Simulation summary

At the r²SCAN level, monoclinic La2ScHfAs4 [P2/m] shows a width of the energy range where the principal components of Re ε differ in sign of 0.00 eV and a mean imaginary part of the interband dielectric function from 800 to 2500 nm of 3.1. According to r²SCAN, tetragonal Y5RuAg4 [P4/mmm] has a width of the energy range where the principal components of Re ε differ in sign of 0.00 eV and a mean imaginary part of the interband dielectric function from 800 to 2500 nm of 27. At the r²SCAN level, tetragonal Ti3IrGa2 [P4/mmm] shows a width of the energy range where the principal components of Re ε differ in sign of 0.00 eV and a mean imaginary part of the interband dielectric function from 800 to 2500 nm of 40. At the r²SCAN level, tetragonal Sr2Au3Zn4Al [P-4m2] shows a width of the energy range where the principal components of Re ε differ in sign of 0.00 eV and a mean imaginary part of the interband dielectric function from 800 to 2500 nm of 37. According to r²SCAN, orthorhombic Ca3RhAg [Fmmm] has a width of the energy range where the principal components of Re ε differ in sign of 0.00 eV and a mean imaginary part of the interband dielectric function from 800 to 2500 nm of 30. At the r²SCAN level, Sc2PdAl3 [R-3m] shows a width of the energy range where the principal components of Re ε differ in sign of 0.00 eV and a mean imaginary part of the interband dielectric function from 800 to 2500 nm of 35. According to r²SCAN, hexagonal Sr2Pd3Zn6 [P-62m] has a width of the energy range where the principal components of Re ε differ in sign of 0.00 eV and a mean imaginary part of the interband dielectric function from 800 to 2500 nm of 39. According to r²SCAN, orthorhombic LaRuC2 [Amm2] has a width of the energy range where the principal components of Re ε differ in sign of 0.43 eV and a mean imaginary part of the interband dielectric function from 800 to 2500 nm of 12.